DFT results

| Formula | Symmetry | Case | Method | Remark | Result |
|---|---|---|---|---|---|
| B2 N3 Th3 | Cmmm, orthorhombic | - | r2SCAN | - | heat of formation -1.42 eV/atom |
| O9 Pb3 Ti1 Zr2 | Cm, monoclinic | - | r2SCAN+SOC | - | valence-band spin splitting Δv 12 meV; k-linear spin-splitting coefficient of the valence band 0.36 eV Å; conduction-electron spin splitting 15 meV; coefficient α of the linear-in-k spin splitting in the conduction band 0.34 eV Å |
| Ir1 Nd6 O12 | R-3, rhombohedral | - | SevenNet-0 (machine-learned potential) | - | minimum optical phonon frequency ω_min at the Γ point (imaginary modes negative) 81.58 cm⁻¹ |
| V2O3F | C2 | - | r2SCAN+U | - | average volume of vanadium atoms by Bader partitioning 7.5 Å^3; average volume of oxygen atoms by Bader partitioning 12.1 Å^3; average volume of fluorine atoms by Bader partitioning 11.6 Å^3 |
| La3 O7 Ta1 | Pnma, orthorhombic | temperature: 300 | Boltzmann equation in r2SCAN | - | isotropic average of the lattice thermal conductivity at room temperature at the r2SCAN level 1.85 W/(m·K); worst-direction phonon thermal conductivity kph at room temperature (Boltzmann transport, r2SCAN) 1.43 W/(m·K); κph anisotropy ratio (max/min, 300 K, r2SCAN-BTE) 1.71; r2SCAN average phonon linewidth-to-frequency ratio at room temperature 5.5 %; off-diagonal share of the lattice thermal conductivity at room temperature from r2SCAN Boltzmann transport 35.93 % |
| Ba2 Co4 La2 O11 | Pmmm, orthorhombic | (011) facet, half a layer of O termination above O | r2SCAN | - | isotropic surface stress f (tensile positive) 0.7 N/m |
| Cs1 S2 Yb1 | R-3m, rhombohedral | (10-14) facet, S termination above CsYb | r2SCAN+rVV10 | - | magnetic moment within the atomic spheres of the uppermost Yb atoms 0.73 Bohr magnetons |
| O2 S1 Sc1 Y1 | P3m1, trigonal | temperature: 300, grain: 20 | r2SCAN | - | r2SCAN BTE lattice thermal conductivity along c at room temperature 7.05 W/(m·K) |
| NbC2H6SeCl5 | Cmc21 | - | r2SCAN+rVV10 | - | electron band mass 7.00 m_0 |
| LiTaSiO5 | P21/c | - | r2SCAN | - | heat of formation -2.99 eV/atom |
| Ca6AgAuSn4 | I4/mmm | - | PBEsol | without LO-TO splitting | highest optical phonon frequency at Γ 210 cm⁻¹ |
| Cu2 In2 S5 Zn1 | Cm, monoclinic | tin substituting for indium (SnIn), site 2a at 0.6 0 0.6, in the growth that favours it most | r2SCAN with HSE06 band edges | - | defect formation energy at the valence band maximum (q = +1) -0.25 eV; defect formation energy at the valence band maximum (q = 0) 0.83 eV; defect formation energy at the valence band maximum (q = -1) 2.20 eV |
| GdNi4Ga2Al | R-3m | - | PBEsol | without LO-TO splitting | highest optical phonon frequency at Γ 396 cm⁻¹ |
| C9H5CrNO4 | P21/c | O vacancy, site 4e at 0.45 0.62 0.05 | HSE06 | - | (+/0) level relative to the valence band maximum 0.39 eV; (+/0) level's depth below the conduction band minimum 2.30 eV; (0/-) level relative to the valence band maximum 2.51 eV; (0/-) level's depth below the conduction band minimum 0.18 eV |
| B2 Ca2 Mn1 O6 | C2/m, monoclinic | - | r2SCAN+U | - | n(Mn 3d) per atom summed over filled states 5.2; Mn 3d-band center vs. VBM (occupied states) -2.26 eV; n(B 2p) per atom summed over filled states 1.1; B 2p-band center vs. VBM (occupied states) -5.77 eV; n(O 2p) per atom summed over filled states 5.1; O 2p-band center vs. VBM (occupied states) -4.02 eV |
| cadmium thiogallate (CdGa2S4) | - | - | r2SCAN | signs depend on the cell's orientation | EO coefficient r41 -3.13 pm/V; EO coefficient r63 -2.72 pm/V; EO coefficient r13 0.43 pm/V; EO coefficient r51 0.39 pm/V |